Q: What does r2SCAN meta-GGA give for HoMg₂Cu₉ (P6₃/mmc)?
A: The holmium 5d density of states at the Fermi energy per eV per holmium atom is 0.91 and the copper 3d density of states at the Fermi energy per eV per copper atom is 0.10.

Task: estimate the r2SCAN meta-GGA result for Sc₂Ir₃PtSi₄ (P4̄m2).
Answer: scandium 3d density of states at the Fermi energy per eV per scandium atom 0.59, iridium 5d density of states at the Fermi energy per eV per iridium atom 0.25, platinum 5d density of states at the Fermi energy per eV per platinum atom 0.11 and silicon 3p density of states at the Fermi energy per eV per silicon atom 0.21

Task: estimate the r2SCAN meta-GGA result for Ca₂Ni₄Ga₃Si (P4̄m2).
Answer: calcium 3d density of states at the Fermi energy per eV per calcium atom 0.42, nickel 3d density of states at the Fermi energy per eV per nickel atom 0.50, gallium 4s density of states at the Fermi energy per eV per gallium atom 0.058, gallium 4p density of states at the Fermi energy per eV per gallium atom 0.50 and silicon 3p density of states at the Fermi energy per eV per silicon atom 0.47

Q: What does r2SCAN meta-GGA give for AgGa₃ (Pmm2)?
A: The silver 4d density of states at the Fermi energy per eV per silver atom is 0.056, the gallium 4s density of states at the Fermi energy per eV per gallium atom is 0.080 and the gallium 4p density of states at the Fermi energy per eV per gallium atom is 0.25.

Task: estimate the r2SCAN meta-GGA result for Ni₂PtGe (P4/mmm).
Answer: nickel 3d density of states at the Fermi energy per eV per nickel atom 0.53, platinum 5d density of states at the Fermi energy per eV per platinum atom 0.28, germanium 4s density of states at the Fermi energy per eV per germanium atom 0.001 and germanium 4p density of states at the Fermi energy per eV per germanium atom 0.091

Q: What does r2SCAN meta-GGA give for La₂Ni₂GeP (P6̄m2)?
A: The lanthanum 5d density of states at the Fermi energy per eV per lanthanum atom is 0.37, the lanthanum 4f density of states at the Fermi energy per eV per lanthanum atom is 0.056, the nickel 3d density of states at the Fermi energy per eV per nickel atom is 0.58, the germanium 4s density of states at the Fermi energy per eV per germanium atom is 0.011, the germanium 4p density of states at the Fermi energy per eV per germanium atom is 0.61 and the phosphorus 3p density of states at the Fermi energy per eV per phosphorus atom is 0.21.

Q: What does r2SCAN+rVV10 give for TiSeS (P2₁/m)?
A: The titanium 3d density of states at the Fermi energy per eV per titanium atom is 0.16, the selenium 4p density of states at the Fermi energy per eV per selenium atom is 0.043 and the sulfur 3p density of states at the Fermi energy per eV per sulfur atom is 0.031.

Q: What does r2SCAN meta-GGA give for V₄SiSb₂ (I4/mcm)?
A: The vanadium 3d density of states at the Fermi energy per eV per vanadium atom is 0.86, the silicon 3p density of states at the Fermi energy per eV per silicon atom is 0.098, the antimony 5s density of states at the Fermi energy per eV per antimony atom is 0.024 and the antimony 5p density of states at the Fermi energy per eV per antimony atom is 0.24.

Q: What does r2SCAN meta-GGA give for Ru2FeGa (Fm-3m)?
A: The ruthenium 4d density of states at the Fermi energy per eV per ruthenium atom is 1.01, the iron 3d density of states at the Fermi energy per eV per iron atom is 0.33, the gallium 4s density of states at the Fermi energy per eV per gallium atom is 0.030 and the gallium 4p density of states at the Fermi energy per eV per gallium atom is 0.11.

Q: What does r2SCAN meta-GGA give for Hf₃Co₂Si₃ (Cmcm)?
A: The hafnium 5d density of states at the Fermi energy per eV per hafnium atom is 0.64, the cobalt 3d density of states at the Fermi energy per eV per cobalt atom is 0.76 and the silicon 3p density of states at the Fermi energy per eV per silicon atom is 0.12.

Task: estimate the r2SCAN meta-GGA result for Sc₂NiSi (Amm2).
Answer: scandium 3d density of states at the Fermi energy per eV per scandium atom 0.55, nickel 3d density of states at the Fermi energy per eV per nickel atom 0.29 and silicon 3p density of states at the Fermi energy per eV per silicon atom 0.36

Q: What does r2SCAN meta-GGA give for Mg₃RhCu₂ (P3̄m1)?
A: The rhodium 4d density of states at the Fermi energy per eV per rhodium atom is 0.55 and the copper 3d density of states at the Fermi energy per eV per copper atom is 0.072.

Q: What does r2SCAN meta-GGA give for Sr₂Ag₃In₄Al (P4̄m2)?
A: The strontium 4d density of states at the Fermi energy per eV per strontium atom is 0.47, the silver 4d density of states at the Fermi energy per eV per silver atom is 0.063, the indium 5s density of states at the Fermi energy per eV per indium atom is 0.047, the indium 5p density of states at the Fermi energy per eV per indium atom is 0.55 and the aluminum 3p density of states at the Fermi energy per eV per aluminum atom is 0.31.

Q: What does r2SCAN meta-GGA give for RhPtZn₄Si₂ (P6̄m2)?
A: The rhodium 4d density of states at the Fermi energy per eV per rhodium atom is 0.20, the platinum 5d density of states at the Fermi energy per eV per platinum atom is 0.11, the zinc 3d density of states at the Fermi energy per eV per zinc atom is 0.005 and the silicon 3p density of states at the Fermi energy per eV per silicon atom is 0.24.

Task: estimate the r2SCAN meta-GGA result for Sc₂Hf₂C₃ (C2/m).
Answer: scandium 3d density of states at the Fermi energy per eV per scandium atom 0.68, hafnium 5d density of states at the Fermi energy per eV per hafnium atom 0.37 and carbon 2p density of states at the Fermi energy per eV per carbon atom 0.13

Task: estimate the r2SCAN meta-GGA result for Ce₂Rh₂Tl (P4/mbm).
Answer: cerium 5d density of states at the Fermi energy per eV per cerium atom 0.61, cerium 4f density of states at the Fermi energy per eV per cerium atom 1.85, rhodium 4d density of states at the Fermi energy per eV per rhodium atom 0.17, thallium 6s density of states at the Fermi energy per eV per thallium atom 0.036 and thallium 6p density of states at the Fermi energy per eV per thallium atom 0.50